Computed values

With r²SCAN on a learned potential's paths, we obtain for La(i) diffusion in G-type La2Si2O7 (ion charge: 3, path: the easiest that leads in all three directions) an E_m (3D) of 2.24 eV. With r²SCAN on a learned potential's paths, we obtain for Al(i) diffusion in EuCo2Al9 in P6/mmm (path: the easiest that leads in all three directions) an E_m (3D) of 1.06 eV.